First-principles data

tetragonal K2OsCl4F2 in I4/mmm, #139 / r²SCAN+rVV10 / energy separation to the next valence band of the same spin 0.50 eV
monoclinic PdNpI6 in C2/m, #12 / r²SCAN+rVV10 / energy separation to the next valence band of the same spin 0.02 eV